Computed values

## VMoSi4 in C2/m
PBEsol results
resistivity at 300 K: 17 μΩ cm

## SrIn2S4 (strontium indium sulfide) in Fddd, orthorhombic, indium-site magnesium, Wyckoff position 32h (0.09, 0, 0.95)
r2SCAN+rVV10 with HSE06 band edges results
remark: further charges may be stable
unpaired electrons (charge 0): 1
unpaired electrons (charge -1): 0.00

## Ca3HfSi2O9 in P21/c
r2SCAN results
energy above hull: 0.0 meV/atom
cohesive energy: 6.58 eV/atom
density: 4.26 g/cm³
formation energy with spin-orbit coupling: -3.415 eV/atom

## CsNaAgCl3 in P2_1/m, monoclinic
r2SCAN+rVV10 results
nearest neighbours (Ag–Cl): 2.54 Å
nearest neighbours (Na–Cl): 2.69 Å
nearest neighbours (Cs–Cl): 3.36 Å

## (10-10) Ti2Mn3Al surface in P6_3/mmc, hexagonal, non-spin-polarized
PBEsol results
surface energy: 3.1 J/m²

## Mg2MnTaO6 in P2_1/m, monoclinic
r2SCAN+U shifted to the HSE06 gap results
computed onset above band gap: 0.47 eV
onset of direct absorption at 10 per μm: 3.85 eV
direct absorption at 589 nm: 0.00 per μm
efficiency of an ideal solar cell 0.5 μm thick by direct absorption: 5.7 %

## CsDyS2 in P6_3/mmc, hexagonal
r2SCAN+rVV10 results
elastic constant (C11): 86.3 GPa
elastic constant (C12): 29.1 GPa
elastic constant (C13): 27.1 GPa
elastic constant (C33): 95.2 GPa
elastic constant (C44): 27.1 GPa

## BaEr2Si3O10 in P2_1/m, monoclinic
r2SCAN results
electron mass (at 10° from [101]): 0.42 m_e
electron mass (at 4° from [10−1]): 0.50 m_e
electron mass (along b): 0.51 m_e

## CdZnIn4O8 in R3m, +1.6% biaxial strain in the (0001) plane
MACE-MPA-0 (machine-learned potential) results
volume: 14 Å³ per atom

## NaZnPbSb in F-43m, cubic
vdW-DF3-opt2 results
bulk modulus: 35 GPa

## Rh2InSn in P4/mmm, tetragonal, 119Sn Mössbauer parameters
r2SCAN results
isomer shift against CaSnO3 or SnO2 (Sn): 1.44 mm/s
quadrupole splitting (Sn): 0.29 mm/s
field gradient Vzz (Sn): -3.50 ×10²¹ V/m²
field gradient's asymmetry (Sn): 0.00

## KH4F5 in I4_1/a, tetragonal
r2SCAN results
nearest neighbours (H–F): 0.97 Å
nearest neighbours (K–F): 2.72 Å

## LaIrSiN in P4/nmm, tetragonal, iridium-site bismuth, 1 in every 8 substituted
HSE06 results
density of states within about 0.4 eV of the Fermi level: 0.264 states/eV per atom

## Y4Te3S4 in C2/m, holes
HSE06 with spin–orbit coupling results
Seebeck coefficient at 300 K (doping 1e+18 per cm³): 585 μV/K
Seebeck coefficient at 300 K (doping 1e+19 per cm³): 388 μV/K
Seebeck coefficient at 300 K (doping 1e+20 per cm³): 198 μV/K
Seebeck coefficient at 300 K (doping 1e+21 per cm³): 58 μV/K

## HfZr2Fe2Pd2As4 in Pm
r2SCAN results
states at the Fermi level per eV per atom of its element (Hf 5d): 0.22
states at the Fermi level per eV per atom of its element (Zr 4d): 0.28
states at the Fermi level per eV per atom of its element (Fe 3d): 0.27
states at the Fermi level per eV per atom of its element (Pd 4d): 0.083
states at the Fermi level per eV per atom of its element (As 4s): 0.004
states at the Fermi level per eV per atom of its element (As 4p): 0.066

## Li2CoSi3 in P63/mmc, spin-orbit: if heavy
r2SCAN with the coupling to phonons results
Sommerfeld coefficient γ in r2SCAN, with any correction for spin-orbit coupling: 5.34 mJ/(mol K²)